Ta$_2$WMoN$_2$ in P4mm, #99 by r²SCAN => unit-cell volume 74.28 Å³, number of formula units Z 1
Ti$_3$Rh$_4$Ni in P4/mmm, #123 by PET-OMat-S (machine-learned potential) (remark: doubtful: it relaxed to a cell whose proportions differ from the given one's by over 8%) => unit cell volume (8 atoms) 114.6 Å³
FeMn$_3$Co$_2$Pt$_4$ in Amm2, #38 by PET-OMat-S (machine-learned potential) (remark: not the ground state) => volume of the unit cell (Z = 2) 279.1 Å³
MgZrTe2 in P63/mmc by r²SCAN => unit-cell volume 202.6 Å³, number of atoms in the cell 8
Mn$_2$BiAs in P$\bar{6}$m2, #187 by SevenNet-l3i5 (machine-learned potential) => volume of the conventional unit cell 79.47 Å³, number of atoms in the cell 4, volume per atom 19.87 Å³
SnPtS$_4$ in P2/m, #10 by PBE+D3(BJ) => unit cell volume (6 atoms) 120.2 Å³, volume per atom 20.03 Å³
TaWSi$_4$ in P$\bar{1}$, #2 by GGA-PBEsol => cell volume V (6 atoms) 83.16 Å³
Ca$_2$ZnCd$_3$Ga$_2$Al$_2$ in C2, #5 by r²SCAN+D4 => unit cell volume (20 atoms) 423.7 Å³
Pt$_3$Cd$_3$Ge$_2$ in Pmm2, #25 by GGA-PBEsol => unit-cell volume (8 atoms) 144.4 Å³
TiSnF6 in P-43m by r²SCAN => unit cell volume 643.5 Å³, number of atoms in the cell 32
hexagonal close-packed Ru by GGA-PBE => unit-cell volume 27.43 Å³, number of atoms in the cell 2, volume per atom 13.72 Å³
Ta$_2$Mn$_2$NbNi in C2/m, #12 by HSE => cell volume (12 atoms) 169.5 Å³, volume per atom 14.13 Å³
FePd4 in C2/m by r²SCAN => conventional cell volume (30 atoms) 435.9 Å³
CsRbSr$_2$P$_2$ in P4mm, #99 by PBEsol+D3 => conventional cell volume 215.4 Å³, number of formula units Z 1
Mg2Zn3SeS4 in I-4m2 by r²SCAN+rVV10 => volume of the conventional unit cell 424.0 Å³, number of atoms in the cell 20
L10 PtMn by GGA-PBE (remark: doubtful: the run may have ended in a false, metastable or unconverged electronic or spin state) => conventional cell volume 29.23 Å³, number of formula units Z 1